Calculated properties

r2SCAN+rVV10 predicts that the cesium cerium mercury telluride CsCeHgTe₃ (space group Cmcm) has a magnitude of ms(Ce) with SOC of 1.04 μ_B.
DFT (r2SCAN) predicts that BaSrZrSnO₆ (space group F4̄3m) has a me* of 0.49 m0.
DFT (r2SCAN) predicts that the niobium manganese phosphide Nb₅Mn₄P₄ (space group I4/m) has a maximum sphere-projected spin moment of 2.40 μ_B and a stabilization energy of the best altermagnetic state over the best competing magnetic state of -111 meV per magnetic atom.
DFT (r2SCAN) predicts that Sc₅Sb₄S (space group I4/mmm) has a bulk elastic modulus of 73 GPa.
DFT (r2SCAN) predicts that Ti2Pt8Si (space group Immm) has a real part of the dielectric constant at a wavelength of 633 nm of 11 and an imaginary relative permittivity (2nk) at 633 nm of 31.
r2SCAN+U shifted to the HSE06 gap gives Ba₃MnGe₂O₈ (space group P3̄m1) a no(589 nm) of 1.87 and a RI at 589 nm (along c) of 1.93.
DFT (r2SCAN) gives MgCd3Te4 (space group Amm2) a volume of 35 A^3/atom.
r2SCAN+rVV10 gives Tl₃PuSb₂S₆ (space group P1̄) a magnitude of ms(Pu) with SOC of 4.53 μ_B.